r2SCAN+D3 gives Cd(OH)2·H2O (Cmc21) a formation enthalpy of -1.11 eV atom⁻¹. DFT (PBE) predicts that Ba<sub>3</sub>EuTe<sub>4</sub> (Pm-3m) has a formation enthalpy of -1.76 eV atom⁻¹. DFT (r2SCAN) gives KAuMoS<sub>4</sub> (I-4) a formation enthalpy of -0.70 eV atom⁻¹. r2SCAN+rVV10 predicts that KLiBr<sub>2</sub> (Fd-3m) has a formation enthalpy of -1.81 eV atom⁻¹. DFT (PBE) predicts that YVO<sub>4</sub> (I4<sub>1</sub>/amd) has a formation enthalpy of -3.03 eV atom⁻¹. DFT (r2SCAN) gives pirquitasite (Ag<sub>2</sub>ZnSnS<sub>4</sub>) (I-4) a formation enthalpy of -0.50 eV atom⁻¹. DFT (r2SCAN) predicts that Rb<sub>2</sub>WMo<sub>2</sub>O<sub>10</sub> (P2<sub>1</sub>2<sub>1</sub>2<sub>1</sub>) has a formation enthalpy of -2.25 eV atom⁻¹. r2SCAN+rVV10 predicts that HgGeF<sub>6</sub> (R-3) has a formation enthalpy of -2.31 eV atom⁻¹.